Computed values

Mg4Zn3Sn (#123) by DFT-r2SCAN -> energy above hull 134 meV/atom, cohesive energy 1.87 eV/atom, states at Fermi level 0.34 per eV per atom, unenhanced Sommerfeld coefficient 6.32 mJ/(mol K²), density 4.53 g/cm³, formation energy with spin-orbit coupling -0.056 eV/atom
BaCuO2 (R-3m) by DFT-r2SCAN -> energy above hull 182 meV/atom, cohesive energy 4.59 eV/atom, states at Fermi level 0.44 per eV per atom, unenhanced Sommerfeld coefficient 4.16 mJ/(mol K²), density 4.40 g/cm³
Sc2Cd2C (#166) by DFT-r2SCAN -> energy above hull 5 meV/atom, cohesive energy 3.99 eV/atom, states at Fermi level 0.53 per eV per atom, unenhanced Sommerfeld coefficient 6.20 mJ/(mol K²), density 5.72 g/cm³
NbRhAs2 (#62) by DFT-r2SCAN -> energy above hull 15 meV/atom, cohesive energy 5.06 eV/atom, states at Fermi level 0.43 per eV per atom, unenhanced Sommerfeld coefficient 4.04 mJ/(mol K²), density 8.80 g/cm³
ScHfNb2C4 (#160) by DFT-r2SCAN -> energy above hull 44 meV/atom, cohesive energy 7.49 eV/atom, states at Fermi level 0.27 per eV per atom, unenhanced Sommerfeld coefficient 5.04 mJ/(mol K²), density 8.01 g/cm³, formation energy with spin-orbit coupling -0.781 eV/atom
YAgGa6 (P4/mmm) by DFT-r2SCAN -> energy above hull 56 meV/atom, cohesive energy 3.25 eV/atom, states at Fermi level 0.17 per eV per atom, unenhanced Sommerfeld coefficient 3.20 mJ/(mol K²), density 6.68 g/cm³
In4SnBi4 (#87) by r2SCAN+rVV10 -> energy above hull 131 meV/atom, cohesive energy 2.60 eV/atom, states at Fermi level 0.56 per eV per atom, unenhanced Sommerfeld coefficient 11.88 mJ/(mol K²), density 9.09 g/cm³, formation energy with spin-orbit coupling 0.086 eV/atom
ThGa (Pnma) by DFT-r2SCAN -> energy above hull 0.0 meV/atom, cohesive energy 4.99 eV/atom, states at Fermi level 0.72 per eV per atom, unenhanced Sommerfeld coefficient 3.38 mJ/(mol K²), density 9.70 g/cm³, formation energy with spin-orbit coupling -0.615 eV/atom
AsTe2 (C2/m) by r2SCAN+rVV10 -> energy above hull 58 meV/atom, cohesive energy 2.64 eV/atom, states at Fermi level 0.37 per eV per atom, unenhanced Sommerfeld coefficient 2.64 mJ/(mol K²), density 6.21 g/cm³, formation energy with spin-orbit coupling 0.051 eV/atom
half-Heusler MnNiSb (#216) by DFT-r2SCAN -> energy above hull 0.0 meV/atom, cohesive energy 3.86 eV/atom, states at Fermi level 0.29 per eV per atom, unenhanced Sommerfeld coefficient 2.07 mJ/(mol K²), density 7.65 g/cm³, formation energy with spin-orbit coupling -0.376 eV/atom [expt.: density = 7.53 g/cm³ (C1_b half-Heusler)]
Tb2Ni3Si5 (#72) by DFT-r2SCAN -> energy above hull 0.0 meV/atom, states at Fermi level 0.24 per eV per atom, unenhanced Sommerfeld coefficient 5.6 mJ/(mol K²), density 7.07 g/cm³
NbVWMo (#216) by DFT-r2SCAN -> energy above hull 39 meV/atom, cohesive energy 6.25 eV/atom, states at Fermi level 0.76 per eV per atom, unenhanced Sommerfeld coefficient 7.16 mJ/(mol K²), density 11.29 g/cm³, formation energy with spin-orbit coupling -0.067 eV/atom